DFT results

In2P2S5Se3 [P2] / HSE06+D3 / magnetic moment: 0.00 μB per formula unit
K2Mn5O10 [C2/m] / r2SCAN+U / magnetic moment: 17.0 μB per formula unit
GaPdY [Pnma] / DFT (r2SCAN) / magnetic moment: 0.00 μB per formula unit
W17O47 [P2/m] / r2SCAN+U / magnetic moment: 4.45 μB per formula unit
EuBi3O4Cl4 [Pmm2] / r2SCAN+rVV10 / magnetic moment: 6.0 μB per formula unit
BiRu2O7 [I212121] / DFT (r2SCAN) / magnetic moment: 0.00 μB per formula unit
HgCdSeS [R3m] / r2SCAN+rVV10 / magnetic moment: 0.00 μB per formula unit
O7Pt2Ru3 [Cmc21] / DFT (r2SCAN) / magnetic moment: 0.00 μB per formula unit